Calculations on Fe$_2$CoAl$_4$ [I4/mmm, tetragonal] with r²SCAN yield a unit cell volume of 188.7 Å³, a number of atoms in the cell of 14 and a volume per atom of 13.48 Å³.
Calculations on barium peroxide [Pnma, orthorhombic] with PBEsol yield a conventional cell volume of 195.0 Å³, a number of atoms in the cell of 12 and a volume per atom of 16.25 Å³.
With r²SCAN, we obtain for SrNiZnSi [R3m, rhombohedral] a cell volume V (hexagonal axes, Z = 3) of 238.5 Å³.
Calculations on fluorite-type barium fluoride with PET-OMat-S (machine-learned potential) yield a cell volume (Z = 4) of 247.9 Å³.
With r²SCAN, we obtain for La$_2$Pd$_2$Al [C2/c, monoclinic] a cell volume (Z = 4) of 464.8 Å³.
Calculations on BiCr$_6$SbO$_{12}$ [F$\bar{4}$3m, cubic] with PBE+U yield a unit cell volume (80 atoms) of 984.8 Å³.
With HISS, we obtain for CdIrF$_6$ [R$\bar{3}$, rhombohedral] a unit cell volume (hexagonal axes, Z = 3) of 366.1 Å³.
Calculations on GaIn$_3$N$_4$ [C2/m, monoclinic] with PBEsol yield a cell volume of 189.0 Å³ and a number of formula units Z of 2.
Calculations on PdGeSe4 [P2/m] with rev-vdW-DF2 yield a unit cell volume (Z = 1) of 132.9 Å³ and a volume per atom of 22.14 Å³.
With PET-OMat-S (machine-learned potential), we obtain for Al$_3$Ni$_2$ [R$\bar{3}$m, rhombohedral] a conventional cell volume (hexagonal axes, Z = 3) of 199.4 Å³.
With r²SCAN, we obtain for BaGa2MoS6 [P1] a cell volume V (Z = 6) of 1575 Å³.
With r²SCAN+rVV10, we obtain for Sr$_5$Sn$_2$P$_6$ [Pbam, orthorhombic] a unit cell volume of 695.8 Å³ and a number of atoms in the cell of 26.
With PBE, we obtain for Mg$_4$HfSiO$_8$ [C2/m, monoclinic] a unit cell volume of 306.7 Å³ and a number of atoms in the cell of 28.
Calculations on Ti$_2$Sn$_3$O$_{10}$ [Cmmm, orthorhombic] with PBE yield a volume of the conventional unit cell (60 atoms) of 708.6 Å³.
Calculations on C$_8$H$_5$Mn$_2$NO$_8$ [P$\bar{1}$, triclinic] with r²SCAN+rVV10 yield a conventional cell volume (48 atoms) of 479.5 Å³.
With PBEsol, we obtain for Co$_3$PtCu$_8$Al$_2$ [Pm, monoclinic] a volume of the unit cell of 166.9 Å³, a number of atoms in the cell of 14 and a volume per atom of 11.92 Å³.
With r²SCAN, we obtain for Sr$_3$PdIn [C2/m, monoclinic] a cell volume V (Z = 4) of 718.8 Å³.
Calculations on SrCa$_3$Ni$_4$(SO$_4$)$_8$ [C2, monoclinic] with PBEsol yield a volume of the conventional unit cell of 1164 Å³ and a number of formula units Z of 2.
Calculations on PbSi$_5$Ge$_6$ [Cm, monoclinic] with vdW-DF-cx yield a volume of the conventional unit cell of 556.0 Å³ and a number of atoms in the cell of 24.
With PBEsol, we obtain for ScIn$_3$Ga$_2$Al$_4$N$_{10}$ [C2, monoclinic] (remark: doubtful: it relaxed to a cell whose proportions differ from the given one's by over 8%) a conventional cell volume of 495.1 Å³, a number of formula units Z of 2 and a volume per atom of 12.38 Å³.
Calculations on NbN [I41md] with LDA yield a volume of the conventional unit cell of 83.07 Å³, a number of formula units Z of 4 and a volume per atom of 10.38 Å³.
Calculations on LaSc$_2$Mg$_3$ [P4/mmm, tetragonal] with r²SCAN yield a unit-cell volume (Z = 1) of 154.9 Å³.
With vdW-DF2, we obtain for zirconium tetrachloride [P2/c, monoclinic] a volume of the unit cell of 293.4 Å³ and a number of atoms in the cell of 10.
Calculations on CoPd$_4$Al$_5$ [P4/mmm, tetragonal] with MACE-MPA-0 (machine-learned potential) yield a unit cell volume of 137.9 Å³, a number of formula units Z of 1 and a volume per atom of 13.79 Å³.
Calculations on KO3Br [R3m] with r²SCAN yield a unit cell volume (hexagonal axes, Z = 3) of 251.8 Å³ and a volume per atom of 16.79 Å³.
Calculations on AcMgSi [P4/nmm, tetragonal] with r²SCAN yield a volume of the conventional unit cell of 158.8 Å³ and a number of formula units Z of 2.
Calculations on Ni5Ag2Sn [I4/mmm] with HSE06 yield a unit cell volume of 211.9 Å³ and a number of atoms in the cell of 16.
Calculations on ThSc$_2$Pd [Cmcm, orthorhombic] with r²SCAN yield a unit cell volume (16 atoms) of 383.5 Å³.
With rigid-ion Morse (force field), we obtain for melilite-type Ba$_2$MgGe$_2$O$_7$ a unit-cell volume (24 atoms) of 405.9 Å³ and a volume per atom of 16.91 Å³.
With PBE, we obtain for ScGaN$_2$ [P4/mmm, tetragonal] a unit cell volume of 43.31 Å³ and a number of formula units Z of 1.
Calculations on Ag$_2$CrO$_2$F [C2/m, monoclinic] with PBE+U yield a cell volume (24 atoms) of 327.8 Å³.
Calculations on Cd$_3$HgSTe$_3$ [P3m1, trigonal] with HSE06 yield a volume of the conventional unit cell of 262.1 Å³ and a number of formula units Z of 1.